First-principles data

rev-vdW-DF2 run on monoclinic Ca(OCN)2 [C2/m] finished: cell volume (14 atoms) = 203.0 Å³
r2SCAN run on MoSiN4 [P-6m2] finished: unit cell volume = 52.02 Å³, number of atoms in the cell = 6
mBEEF run on Ta3TiMo2Pt2 [I4mm] finished: volume of the unit cell = 255.5 Å³, number of formula units Z = 2
r2SCAN+rVV10 run on monoclinic Sc3AsTe3 [P21/m] finished: unit cell volume = 373.4 Å³, number of formula units Z = 2